Simulation summary

TiFeZn2 in F-43m (double counting: fixed, bands: r2scan, kelvin: 600) was studied in r2SCAN+DMFT at 600 K with a fixed double counting, where its magnetic-ion contribution to the states at the poorer edge of the DMFT gap (0 if there is no gap or a wide band sets it) equals 0.00 % and its electronic heat capacity coefficient by DMFT equals 18.8 mJ/(mol K²).
CaZrBi in P4/nmm was studied in r2SCAN+rVV10, quasi-harmonic to first order, at constant pressure, with the electrons' part, if any, where its r2SCAN isobaric heat capacity at 300 K equals 73.5 J/(mol K).